Simulation summary

PtCu2O4 (C2/m); r2SCAN+U; total magnetic moment per formula unit 0.00 μB